Computed values

| compound | space group | functional | result |
|---|---|---|---|
| HfMn2 intermetallic | P63/mmc, No. 194 | GGA-PBEsol | unit-cell volume (Z = 4) 161.9 Å³ |
| LaYSc2O6 (lanthanum yttrium scandium oxide) | Pmn21, No. 31 | GGA-PBEsol | volume of the conventional unit cell 252.4 Å³; number of atoms in the cell 20 |